DFT results

According to HSE06, Mg₄IrPtIn₂ (P-6m2) (remark: without LO-TO splitting) has a maximum zone-center phonon frequency (no LO-TO splitting) of 300 cm⁻¹.
According to PBEsol, La₄N₂S₃ (C2/c) (remark: without LO-TO splitting) has a maximum zone-center phonon frequency (no LO-TO splitting) of 537 cm⁻¹.
According to r2SCAN, CdMn2SnO6 (R3) (remark: without LO-TO splitting) has a maximum zone-center phonon frequency (no LO-TO splitting) of 602 cm⁻¹.
According to HSE06, TaCu (P-6m2) (remark: without LO-TO splitting) has a maximum zone-center phonon frequency (no LO-TO splitting) of 205 cm⁻¹.
According to PBEsol, Al₂B₆N₅P₃ (P3m1) (biaxially strained by -1.5% in the (0001) plane) (remark: without LO-TO splitting) has a maximum zone-center phonon frequency (no LO-TO splitting) of 1059 cm⁻¹.
According to r2SCAN, Cu₄In₃GaO₈ (P-3m1) (remark: without LO-TO splitting) has a maximum zone-center phonon frequency (no LO-TO splitting) of 730 cm⁻¹.
According to r2SCAN+rVV10, CuOsCl6 (C2/m) (remark: without LO-TO splitting) has a maximum zone-center phonon frequency (no LO-TO splitting) of 364 cm⁻¹.
At the PBEsol level, Zn₂In₃ (P4/mbm) (remark: without LO-TO splitting) shows a maximum zone-center phonon frequency (no LO-TO splitting) of 179 cm⁻¹.
At the r2SCAN level, disilver dichromate (C2/m) (remark: without LO-TO splitting) shows a maximum zone-center phonon frequency (no LO-TO splitting) of 937 cm⁻¹.
At the PBEsol level, 2H-YCuO₂ (at a pressure of 10 GPa) (remark: without LO-TO splitting) shows a maximum zone-center phonon frequency (no LO-TO splitting) of 791 cm⁻¹.
According to HSE06, Mo₆As₅P (P-62m) (remark: without LO-TO splitting) has a maximum zone-center phonon frequency (no LO-TO splitting) of 376 cm⁻¹.
According to r2SCAN+rVV10, SnGeSe₂ (Pmc2₁) (remark: without LO-TO splitting) has a maximum zone-center phonon frequency (no LO-TO splitting) of 222 cm⁻¹.